Simulation summary

According to HSE, AlSi4C4N [R3m] has a volume of the unit cell (hexagonal axes) of 309.6 Å³, a number of formula units Z of 3 and a volume per atom of 10.32 Å³. According to r²SCAN, La₃Th₄Ga₃ [P4bm] has a volume of the unit cell (80 atoms) of 2349 Å³ and a volume per atom of 29.36 Å³. According to r²SCAN, BaAg₂Sn₂ [I4/mmm] has a volume of the unit cell of 270.9 Å³, a number of atoms in the cell of 10 and a volume per atom of 27.09 Å³. At the r²SCAN level, GaSe [Pnnm] shows a volume of the unit cell of 210.6 Å³, a number of atoms in the cell of 8 and a volume per atom of 26.32 Å³. According to r²SCAN, LiCuFeSnS₄ [Pc] has a volume of the unit cell (16 atoms) of 329.6 Å³. At the SevenNet-l3i5 (machine-learned potential) level, MgCdZn2Te4 [Cm] shows a volume of the unit cell (16 atoms) of 519.2 Å³ and a volume per atom of 32.45 Å³. At the r²SCAN level, CaFeIr [Imma] shows a volume of the unit cell of 208.3 Å³ and a number of atoms in the cell of 12. According to MACE-MPA-0 (machine-learned potential), ordered IrIn₁.₂₅Ga₀.₇₅ [P-43m] has a volume of the unit cell (12 atoms) of 244.7 Å³ and a volume per atom of 20.40 Å³.